First-principles data

Al6PSb5 in Pmmm, at 1.5 GPa
functional: BEEF-vdW
volume per atom: 21 A^3/atom

NdFe2Ge2 in I4/mmm
functional: r2SCAN meta-GGA
elastic tensor component C11: 169 GPa
elastic tensor component C12: 83.5 GPa
elastic tensor component C13: 69.4 GPa
elastic tensor component C33: 178 GPa
elastic tensor component C44: 50.3 GPa
elastic tensor component C66: 81.3 GPa

Mg2ZrRh4Sn in P4/mmm
functional: r2SCAN meta-GGA
Re(ε) at 633 nm: 4.8
optical dielectric constant (imaginary part, 633 nm): 21

GaNbO4 in P2/c, 300 K
functional: r2SCAN meta-GGA
phonon thermal conductivity (κph): 7.6 W m⁻¹ K⁻¹
lattice thermal conductivity κ_pure of isotopically pure material: 7.6 W m⁻¹ K⁻¹
lattice thermal conductivity at a crystallite size of 100 nm: 5.4 W m⁻¹ K⁻¹
lattice contribution to the thermal diffusivity: 2.6 mm²/s
constant-volume heat capacity: 2.90 MJ/(m³ K)
heat-capacity-weighted anharmonic linewidth-to-frequency ratio in percent: 2.3